Calculations on monoclinic Mg$_{2}$HgSe$_{3}$ (space group Cc, monoclinic) with a learned potential, harmonic, on a structure that the potential relaxed and DFT didn't yield a MLIP ratio of the top to the bottom of the first phonon gap (1 if gapless) of 1.52, a vibrational zero-point energy calculated with a machine learning force field of 31.0 meV per atom and a vibrational entropy at 298 K from a machine-learning potential of 224.4 J/(mol K).
Calculations on rhombohedral La$_{4}$Ti$_{2}$SnO$_{12}$ (space group R$\bar{3}$, rhombohedral) with a learned potential, harmonic, on a structure that the potential relaxed and DFT didn't yield a MLIP ratio of the top to the bottom of the first phonon gap (1 if gapless) of 1, a vibrational zero-point energy calculated with a machine learning force field of 62.1 meV per atom and a vibrational entropy at 298 K from a machine-learning potential of 403 J/(mol K).
With PET-MAD, harmonic, on a structure that the potential relaxed and DFT didn't, we obtain for Rh2RuTe6 (space group C2/m) a MLIP ratio of the top to the bottom of the first phonon gap (1 if gapless) of 1, a vibrational zero-point energy calculated with a machine learning force field of 26.1 meV per atom and a vibrational entropy at 298 K from a machine-learning potential of 331.2 J/(mol K).
With a learned potential, harmonic, on a structure that the potential relaxed and DFT didn't, we obtain for Ba6Ga2O8(O2) (space group I4/m) a MLIP ratio of the top to the bottom of the first phonon gap (1 if gapless) of 1.17, a vibrational zero-point energy calculated with a machine learning force field of 48.7 meV per atom and a vibrational entropy at 298 K from a machine-learning potential of 499 J/(mol K).
With PET-MAD, harmonic, on a structure that the potential relaxed and DFT didn't, we obtain for Li3O2 (space group C2/m) a MLIP ratio of the top to the bottom of the first phonon gap (1 if gapless) of 1.23, a vibrational zero-point energy calculated with a machine learning force field of 81.6 meV per atom and a vibrational entropy at 298 K from a machine-learning potential of 65.0 J/(mol K).
With PET-MAD, harmonic, on a structure that the potential relaxed and DFT didn't, we obtain for orthorhombic Pb$_{2}$TiO$_{6}$ (space group Pbcn, orthorhombic) a MLIP ratio of the top to the bottom of the first phonon gap (1 if gapless) of 1, a vibrational zero-point energy calculated with a machine learning force field of 61.4 meV per atom and a vibrational entropy at 298 K from a machine-learning potential of 191.7 J/(mol K).
Calculations on rhombohedral LaBiO$_{3}$ (space group R3c, rhombohedral) with a learned potential, harmonic, on a structure that the potential relaxed and DFT didn't yield a MLIP ratio of the top to the bottom of the first phonon gap (1 if gapless) of 1, a vibrational zero-point energy calculated with a machine learning force field of 48.0 meV per atom and a vibrational entropy at 298 K from a machine-learning potential of 138.5 J/(mol K).
Calculations on Hg3BeS4 (space group Pmn21) with PET-MAD, harmonic, on a structure that the potential relaxed and DFT didn't yield a MLIP ratio of the top to the bottom of the first phonon gap (1 if gapless) of 1.49, a vibrational zero-point energy calculated with a machine learning force field of 38.0 meV per atom and a vibrational entropy at 298 K from a machine-learning potential of 295.2 J/(mol K).
With PET-MAD, harmonic, on a structure that the potential relaxed and DFT didn't, we obtain for triclinic LaSc$_{2}$Ge$_{3}$ (space group P$\bar{1}$, triclinic) a MLIP ratio of the top to the bottom of the first phonon gap (1 if gapless) of 1.03, a vibrational zero-point energy calculated with a machine learning force field of 27.3 meV per atom and a vibrational entropy at 298 K from a machine-learning potential of 217.8 J/(mol K).
Calculations on La3SnN (space group Pm-3m) (at: M) with a learned potential, harmonic, on a structure that the potential relaxed and DFT didn't yield a MLIP ratio of the top to the bottom of the first phonon gap (1 if gapless) of 1.52, a vibrational zero-point energy calculated with a machine learning force field of 26.1 meV per atom, a vibrational entropy at 298 K from a machine-learning potential of 202.5 J/(mol K) and an ω$_{min}$(M) (MLIP, negative if imaginary) of 19 cm⁻¹.
Calculations on MgGa2GeO6 (space group P2/c) with PET-MAD, harmonic, on a structure that the potential relaxed and DFT didn't yield a MLIP ratio of the top to the bottom of the first phonon gap (1 if gapless) of 1.01, a vibrational zero-point energy calculated with a machine learning force field of 74.9 meV per atom and a vibrational entropy at 298 K from a machine-learning potential of 164 J/(mol K).
Calculations on trigonal CuGe$_{3}$ (space group P$\bar{3}$m1, trigonal) with PET-MAD, harmonic, on a structure that the potential relaxed and DFT didn't yield a MLIP ratio of the top to the bottom of the first phonon gap (1 if gapless) of 1, a vibrational zero-point energy calculated with a machine learning force field of 33.0 meV per atom and a vibrational entropy at 298 K from a machine-learning potential of 133.2 J/(mol K).
Calculations on triclinic Na$_{6}$Fe$_{3}$P$_{4}$O$_{16}$ (space group P$\bar{1}$, triclinic) with a learned potential, harmonic, on a structure that the potential relaxed and DFT didn't yield a MLIP ratio of the top to the bottom of the first phonon gap (1 if gapless) of 1.14, a vibrational zero-point energy calculated with a machine learning force field of 79.3 meV per atom and a vibrational entropy at 298 K from a machine-learning potential of 563 J/(mol K).
With PET-OMat, harmonic, on a structure that the potential relaxed and DFT didn't, we obtain for monoclinic Mg$_{2}$IrO$_{4}$ (space group C2/m, monoclinic) a MLIP ratio of the top to the bottom of the first phonon gap (1 if gapless) of 1, a vibrational zero-point energy calculated with a machine learning force field of 71.2 meV per atom and a vibrational entropy at 298 K from a machine-learning potential of 112.7 J/(mol K).
Calculations on rhombohedral MoO$_{2}$F$_{2}$ (molybdenum dioxydifluoride) (space group R3c, rhombohedral) with a learned potential, harmonic, on a structure that the potential relaxed and DFT didn't yield a MLIP ratio of the top to the bottom of the first phonon gap (1 if gapless) of 1.03, a vibrational zero-point energy calculated with a machine learning force field of 70.5 meV per atom and a vibrational entropy at 298 K from a machine-learning potential of 112.0 J/(mol K).
Calculations on trigonal Zr$_{30}$BeIn$_{4}$CBi$_{18}$ (space group P31m, trigonal) (element: C) with a learned potential, harmonic, on a structure that the potential relaxed and DFT didn't yield a MLIP ratio of the top to the bottom of the first phonon gap (1 if gapless) of 1.72, a vibrational zero-point energy calculated with a machine learning force field of 27.1 meV per atom, a vibrational entropy at 298 K from a machine-learning potential of 2020 J/(mol K), an average vibrational frequency of C from a machine-learning potential of 416 cm⁻¹ and a MLIP-predicted per-axis RMS thermal displacement of C atoms at 298 K of 0.086 Å.